- Na₄AlV₃O₈ (C2/m): r2SCAN+U electron m* at 5° relative to [101̄] 2.9 m₀, electron effective mass along the b axis 4.6 m₀, electron m* at 26° relative to the a–b plane normal 6.5 m₀